DFT results

With HSE06 hybrid DFT, we obtain for Ba8In8O19 (#8) a high-frequency dielectric constant of 4.10, a real part of the refractive index of 2.03, a birefringence Δn of 0.054, a reflectivity below the band gap of 0.115 and an electronic polarizability volume of 73.9 Å³ per formula unit.